DFT results

monoclinic Ag₄AuIn (space group C2/m, #12) / r2SCAN / mean atoms-in-molecules (AIM) basin volume for Ag: 17.4 Å3 / mean atoms-in-molecules (AIM) basin volume for Au: 20.7 Å3 / mean atoms-in-molecules (AIM) basin volume for In: 17.5 Å3
rhombohedral Rb₃Tl₃PtO₈ (space group R3̄m, #166) / r2SCAN / Pt 5d orbital occupancy per atom: 7.6 / occupied Pt 5d band center relative to the valence band maximum: -3.41 eV / O 2p orbital occupancy per atom: 5.0 / occupied O 2p band center relative to the valence band maximum: -2.49 eV
Sr3LaMgIn3 (space group R3m) / r2SCAN / atomic volume: 33 Å^3/atom
trigonal YScTe₂ (space group P3̄m1, #164) / r2SCAN+rVV10 / ρλ along the worst axis: 25.0 ×10⁻¹⁶ Ω m²
orthorhombic ZrMoSi₄C₆ (space group Pmm2, #25) / r2SCAN / lowest zone-center optical phonon frequency (negative if imaginary): 73.70 1/cm
Rb2CaMgBr6 (space group Fm-3m) / HSE06 / theoretical smallest valence-to-conduction band separation at the same k-point: 5.28 eV / theoretical E_gap with SO coupling: 5.18 eV
rhombohedral Ba₆Ru₂ON₆ (space group R3̄, #148) / r2SCAN / average QTAIM charge of Ba: 1.37 e / average QTAIM charge of Ru: 0.79 e / average QTAIM charge of O: -1.44 e / average QTAIM charge of N: -1.38 e
tetragonal PtPd₉Sn₂ (space group P4/mmm, #123), Sb_{Sn}, 1 in 8 / HSE06 (remark: doubtful: it includes the strain energy of another functional's geometry) / substitution energy E_sub: 0.4 eV
monoclinic C₆H₁₃O₃PSe (space group Cc, #9) / r2SCAN+rVV10 shifted to the HSE06 gap / long-wavelength index of refraction: 1.63 / ε_inf: 2.65 / real refractive index (589 nm): 1.65 / long-wavelength refractive-index anisotropy: 0.029 / birefringence Δn at 589 nm: 0.031 / Abbe value: 50
Li2PtO3 (space group C2/m) / SevenNet-0+D3(BJ) (machine-learned potential) / lowest zone-center optical phonon frequency (negative if imaginary): 106.7 1/cm
Pb4HgTe5 (space group I4/mmm) / PBEsol / formation energy from the elements: -0.3 eV atom⁻¹
cubic BaSrCrSnO₆ (space group F4̄3m, #216) / HSE06 / theoretical smallest valence-to-conduction band separation at the same k-point: 2.29 eV / theoretical E_gap with SO coupling: 2.17 eV
monoclinic Li₃Mn₂HfSe₆ (space group C2/m, #12) / r2SCAN / N(E_F): 0.34 per eV per atom
monoclinic Ca₂HfTiAs₄ (space group P2/m, #10) / r2SCAN / unscreened free-carrier plasma energy ħω_p: 2.13 eV / lowest unscreened intraband plasma energy over electric-field directions: 1.83 eV / lowest plasmon frequency: 16.83 eV / solar absorptivity of the opaque material: 58 % / T_lum (film thickness 10 nm): 45 % / bandwidth of hyperbolic dispersion: 0.00 eV
Li2BaSnTe4 (space group I-42m) / HSE06 / theoretical VBM–CBM gap: 1.2 eV
cubic Sr₄Ru₆O₁₈Cl (space group I23, #197) / r2SCAN / N(E_F): 0.20 per eV per atom